DFT results

When Co2AlSn (Fm-3m) is calculated with r²SCAN, the volume of the unit cell is 211.5 Å³ and the number of atoms in the cell is 16.
When Mn3RhN (Pm-3m) is calculated with GGA-PBE, the unit cell volume (Z = 1) is 53.47 Å³ and the volume per atom is 10.69 Å³.
When Zr₂Zn (I4/mmm, no. 139) is calculated with r²SCAN, the volume of the unit cell is 122.5 Å³ and the number of formula units Z is 2.
When Pb₂Pd₆Sc (P6̄2m, no. 189) is calculated with r2SCAN-L, the cell volume V (9 atoms) is 162.6 Å³ and the volume per atom is 18.06 Å³.
We ran SevenNet-l3i5 (machine-learned potential) on Cd₂Zn₂Se₃Te (Pmm2, no. 25) and found that its volume of the unit cell is 224.6 Å³ and its number of formula units Z is 1.
When Ca6BiSbN2 (Fm-3m) is calculated with r2SCAN+rVV10, the unit cell volume (40 atoms) is 910.4 Å³ and the volume per atom is 22.76 Å³.
We ran GGA-PBEsol on Rb4WO5 (I4) and found that its unit-cell volume (20 atoms) is 397.7 Å³.
We ran PET-OMat-S (machine-learned potential) on Cu₂FeCa₃O₆ (C2/m, no. 12) and found that its unit cell volume (Z = 2) is 292.6 Å³.
We ran r2SCAN+rVV10 on AlGaIn₃As₂Sb₃ (Cm, no. 8) and found that its cell volume is 588.8 Å³ and its number of atoms in the cell is 20.
We ran r²SCAN on GaCu₂Ba (P6₃/mmc, no. 194) and found that its unit-cell volume (8 atoms) is 179.8 Å³.
We ran PET-OMat-S (machine-learned potential) on AlNiTi₂ (I4/mmm, no. 139) and found that its unit cell volume is 235.3 Å³, its number of formula units Z is 4 and its volume per atom is 14.70 Å³.
We ran PET-MAD-S 1.6 (machine-learned potential) on LiNaAl2S4 (I-4) and found that its cell volume V is 344.4 Å³, its number of formula units Z is 2 and its volume per atom is 21.53 Å³.
We ran r²SCAN on SrPo (Fm-3m) and found that its unit cell volume (8 atoms) is 322.5 Å³.
We ran r²SCAN on RhBa (Pnma, no. 62) and found that its cell volume V (Z = 4) is 240.8 Å³ and its volume per atom is 30.10 Å³.
We ran DFT-LDA on Mg₂Ca₂Sr₂SbAsP₂ (Cm, no. 8) and found that its volume of the conventional unit cell is 503.0 Å³, its number of atoms in the cell is 20 and its volume per atom is 25.15 Å³.
When ordered AlSe₀.₅S₀.₅ (P6̄m2, no. 187) is calculated with DFT-LDA, the unit cell volume (8 atoms) is 178.7 Å³ and the volume per atom is 22.33 Å³.
When B₅P₂As₂Sb (I4̄m2, no. 119) is calculated with GFN1-xTB (tight binding), the unit cell volume is 264.8 Å³ and the number of atoms in the cell is 20.
We ran PBEsol+D3(BJ) on AlAgTe₂ (P4₂/m, no. 84) and found that its volume of the unit cell (Z = 2) is 232.3 Å³.
We ran HSE on Sr3Fe3TaSi2O14 (P321) and found that its unit cell volume (23 atoms) is 309.8 Å³.
When In4PAs2Sb (R3m) is calculated with GFN1-xTB (tight binding), the unit cell volume (hexagonal axes) is 698.8 Å³, the number of atoms in the cell is 24 and the volume per atom is 29.12 Å³.
When rock-salt ZrC (Fm-3m) is calculated with GGA-PBEsol, the unit cell volume (Z = 4) is 101.9 Å³.
We ran GGA-PBEsol on GaIn₅P₅Sb (P3m1, no. 156) and found that its unit cell volume is 310.8 Å³, its number of atoms in the cell is 12 and its volume per atom is 25.90 Å³.
When Cr₂BiNa₃O₆ (C2/m, no. 12) is calculated with PBE+U, the unit cell volume (Z = 2) is 296.9 Å³ and the volume per atom is 12.37 Å³.
When AlInSbAs (Pmm2, no. 25) is calculated with PBE+D3(BJ), the unit cell volume is 115.1 Å³ and the number of formula units Z is 1.